Calculated properties

crystal & symmetry & method & remark & result \\
\hline
Sb2Cl7F3 & C2 & r²SCAN+D4 & - & magnetic moment 0.00 μB per formula unit \\
BaAu$_{2}$VSe$_{4}$ & I222, #23 & DFT (r2SCAN) & other calculations of this phase find no net moment & net magnetic moment 1.00 μB per formula unit \\
Ca$_{2}$PtCuP$_{2}$ & P-6m2, #187 & r²SCAN+rVV10 & - & total spin moment 0.00 μB/formula unit \\
PbRuO3 & R3m & DFT (PBE) & another spin order may be lower & total magnetic moment per formula unit 1.57 μB \\